Calculated properties

When PtZnGe (P4/nmm) is calculated with r2SCAN, the reflectivity (450 nm) is 57 %, the reflectivity (550 nm) is 57 %, the reflectivity (633 nm) is 59 % and the reflectivity (650 nm) is 60 %.
When LaPt3P (P4mm) is calculated with r2SCAN, the reflectivity (450 nm) is 47 %, the reflectivity (550 nm) is 50 %, the reflectivity (633 nm) is 55 % and the reflectivity (650 nm) is 57 %.
When MgZr5In3 (P63/mcm) is calculated with r2SCAN, the reflectivity (450 nm) is 52 %, the reflectivity (550 nm) is 51 %, the reflectivity (633 nm) is 52 % and the reflectivity (650 nm) is 53 %.
When Pd6SnTeS (I4mm) is calculated with r2SCAN, the reflectivity (450 nm) is 60 %, the reflectivity (550 nm) is 58 %, the reflectivity (633 nm) is 65 % and the reflectivity (650 nm) is 65 %.
We ran r2SCAN on LaPd₄Ag (No. 216) and found that its reflectivity (450 nm) is 56 %, its reflectivity (550 nm) is 53 %, its reflectivity (633 nm) is 51 % and its reflectivity (650 nm) is 52 %.
We ran r2SCAN on Eu₂Cu₆P₅ (No. 139) and found that its reflectivity (450 nm) is 43 %, its reflectivity (550 nm) is 42 %, its reflectivity (633 nm) is 38 % and its reflectivity (650 nm) is 37 %.
When Sc₄Ni₃Al₁₆ (No. 123) is calculated with r2SCAN, the reflectivity (450 nm) is 57 %, the reflectivity (550 nm) is 58 %, the reflectivity (633 nm) is 54 % and the reflectivity (650 nm) is 54 %.
We ran r2SCAN on Ca₂Zn₃Ga₄Si (No. 115) and found that its reflectivity (450 nm) is 59 %, its reflectivity (550 nm) is 59 %, its reflectivity (633 nm) is 56 % and its reflectivity (650 nm) is 57 %.
When Mg6Pd5Bi (Immm) is calculated with r2SCAN, the reflectivity (450 nm) is 63 %, the reflectivity (550 nm) is 69 %, the reflectivity (633 nm) is 69 % and the reflectivity (650 nm) is 70 %.
We ran r2SCAN on Ca₂PtGe (No. 11) and found that its reflectivity (450 nm) is 30 %, its reflectivity (550 nm) is 44 %, its reflectivity (633 nm) is 48 % and its reflectivity (650 nm) is 49 %.
We ran r2SCAN on HfZrMnRu (P4mm) and found that its reflectivity (450 nm) is 48 %, its reflectivity (550 nm) is 49 %, its reflectivity (633 nm) is 51 % and its reflectivity (650 nm) is 51 %.
We ran r2SCAN on K₃Zn₂F₉ (No. 164) and found that its reflectivity (450 nm) is 4 %, its reflectivity (550 nm) is 1 %, its reflectivity (633 nm) is 9 % and its reflectivity (650 nm) is 11 %.
When RbCuScSe3 (Cmcm) is calculated with r²SCAN+rVV10, the reflectivity (450 nm) is 24 %, the reflectivity (550 nm) is 17 %, the reflectivity (633 nm) is 12 % and the reflectivity (650 nm) is 12 %.
When Sc₈PSe₃S₄ (No. 166) is calculated with r2SCAN, the reflectivity (450 nm) is 13 %, the reflectivity (550 nm) is 36 %, the reflectivity (633 nm) is 54 % and the reflectivity (650 nm) is 56 %.
When CoPtS4 (C2/m) is calculated with r²SCAN+rVV10, the reflectivity (450 nm) is 50 %, the reflectivity (550 nm) is 44 %, the reflectivity (633 nm) is 41 % and the reflectivity (650 nm) is 41 %.
When LaBiSb₂ (No. 123) is calculated with r²SCAN+rVV10, the reflectivity (450 nm) is 64 %, the reflectivity (550 nm) is 65 %, the reflectivity (633 nm) is 65 % and the reflectivity (650 nm) is 65 %.
We ran r2SCAN on Ca2Ir3As4 (Fmmm) and found that its reflectivity (450 nm) is 48 %, its reflectivity (550 nm) is 46 %, its reflectivity (633 nm) is 45 % and its reflectivity (650 nm) is 45 %.
When pyrochlore Y₂Rh₂O₇ is calculated with r2SCAN, the reflectivity (450 nm) is 26 %, the reflectivity (550 nm) is 21 %, the reflectivity (633 nm) is 17 % and the reflectivity (650 nm) is 16 %.
When NdAg₂Si₂ (No. 139) is calculated with r2SCAN, the reflectivity (450 nm) is 46 %, the reflectivity (550 nm) is 45 %, the reflectivity (633 nm) is 47 % and the reflectivity (650 nm) is 48 %.
We ran r2SCAN on Nb₆RuIr₅ (No. 12) and found that its reflectivity (450 nm) is 62 %, its reflectivity (550 nm) is 59 %, its reflectivity (633 nm) is 53 % and its reflectivity (650 nm) is 52 %.
We ran r²SCAN+rVV10 on Na₂Po₅ (No. 12) and found that its reflectivity (450 nm) is 55 %, its reflectivity (550 nm) is 56 %, its reflectivity (633 nm) is 57 % and its reflectivity (650 nm) is 57 %.
When Zr4NbNi5Sn5 (R3m) is calculated with r2SCAN, the reflectivity (450 nm) is 49 %, the reflectivity (550 nm) is 51 %, the reflectivity (633 nm) is 52 % and the reflectivity (650 nm) is 52 %.
When SrGe₅ (No. 74) is calculated with r2SCAN, the reflectivity (450 nm) is 63 %, the reflectivity (550 nm) is 63 %, the reflectivity (633 nm) is 61 % and the reflectivity (650 nm) is 61 %.
We ran r2SCAN on Y₂Ag₃SnS₆ (No. 12) and found that its reflectivity (450 nm) is 26 %, its reflectivity (550 nm) is 28 %, its reflectivity (633 nm) is 25 % and its reflectivity (650 nm) is 26 %.
We ran r2SCAN on Sc₂Ni₂Sn₃ (No. 63) and found that its reflectivity (450 nm) is 50 %, its reflectivity (550 nm) is 48 %, its reflectivity (633 nm) is 49 % and its reflectivity (650 nm) is 50 %.
When Cu₂Au₃Zn₃ (No. 189) is calculated with r2SCAN, the reflectivity (450 nm) is 60 %, the reflectivity (550 nm) is 65 %, the reflectivity (633 nm) is 63 % and the reflectivity (650 nm) is 63 %.
When Mg₂ZrRh (No. 99) is calculated with r2SCAN, the reflectivity (450 nm) is 53 %, the reflectivity (550 nm) is 42 %, the reflectivity (633 nm) is 55 % and the reflectivity (650 nm) is 55 %.
We ran r2SCAN on LiLa₂Ni₄Si₃ (No. 115) and found that its reflectivity (450 nm) is 44 %, its reflectivity (550 nm) is 47 %, its reflectivity (633 nm) is 55 % and its reflectivity (650 nm) is 54 %.
When Sc₅ZrAg₄ (No. 123) is calculated with r2SCAN, the reflectivity (450 nm) is 42 %, the reflectivity (550 nm) is 44 %, the reflectivity (633 nm) is 49 % and the reflectivity (650 nm) is 51 %.
We ran r2SCAN on Ti5RhIr4 (P4/mmm) and found that its reflectivity (450 nm) is 54 %, its reflectivity (550 nm) is 54 %, its reflectivity (633 nm) is 53 % and its reflectivity (650 nm) is 53 %.
When CaPd₃Bi₂ (No. 12) is calculated with r2SCAN, the reflectivity (450 nm) is 47 %, the reflectivity (550 nm) is 47 %, the reflectivity (633 nm) is 52 % and the reflectivity (650 nm) is 53 %.
We ran r2SCAN on Sc₅Rh₄Pd (No. 123) and found that its reflectivity (450 nm) is 28 %, its reflectivity (550 nm) is 45 %, its reflectivity (633 nm) is 57 % and its reflectivity (650 nm) is 58 %.